Computed values

[PBE] Mo₂MnSi [Fm-3m, no. 225] (remark: not the ground state): total magnetic moment = 1.53 μB/formula unit
[r2SCAN] ZnInGaSnN₄ [P-42₁m, no. 113]: magnetic moment per formula unit = 0.00 μB
[PBE+U] Cs₂V₂O₃F₂ [C2/m, no. 12]: total spin moment = 0.00 μB/formula unit
[LDA] Pt₂FePd [Imm2, no. 44] (remark: another spin order may be lower): net magnetic moment = 3.62 μB per formula unit
[r2SCAN+U] RaCaCrF₇ [P2₁/c, no. 14] (remark: the magnetic order is undecided): magnetic moment = 3.0 μB/formula unit
[r2SCAN+rVV10] Fe₂CoPd₂Ni [P4mm, no. 99] (remark: another spin order may be lower): total magnetic moment per formula unit = 9.46 μB
[r2SCAN+rVV10] ZnAlSe₂ [P-3m1, no. 164]: net magnetic moment per formula unit = 0.00 μB
[r2SCAN] Cr₇TcN₁₆ [P-6m2, no. 187] (remark: the magnetic order is undecided): total spin moment = 0.99 μB/formula unit
[LDA (VWN)] MnZnBr₄ [P2/m, no. 10] (remark: another spin order may be lower): magnetic moment = 5.00 μB per formula unit
[HSE06+D3] Rb₂Na₂Sn₂Sb₂BrCl [R3m, no. 160]: magnetic moment = 0.00 μB per formula unit
[r2SCAN+U] BaLaMnMoO₆ [R3, no. 146]: magnetic moment = 0.00 μB/formula unit
[r2SCAN+rVV10] TlIn7Te4Se16 [I-4]: magnetic moment = 0.00 μB per formula unit
[optB88-vdW] W₂MnS₄Se₂ [P3m1, no. 156] (remark: not the ground state): total spin moment = 1.00 μB/formula unit
[r2SCAN+rVV10] GdAg₈Cd₃InSn₃Te₁₂S₄ [Pm, no. 6] (remark: the magnetic order is undecided): net moment per formula unit = 7.00 μB
[r2SCANh] Au8Sc7CrS16 [R-3m]: magnetic moment = 0.00 μB/formula unit
[r2SCAN] Ga15SbAs16 [I-43m]: net magnetic moment = 0.00 μB per formula unit